First-principles data

Q: What does r²SCAN give for LiYb2Cl5 in C2/c?
A: The highest LO frequency of the IR-active modes is 340 1/cm.

Q: What does r²SCAN give for La2OSeF2 in R-3m?
A: The highest LO frequency of the IR-active modes is 536 1/cm.

Q: What does r²SCAN give for SrAg2SiS4 in No. 23?
A: The highest LO frequency of the IR-active modes is 537 1/cm.

Q: What does r²SCAN and HSE06 give for CaCuO2 in No. 63?
A: The highest LO frequency of the IR-active modes is 697 1/cm.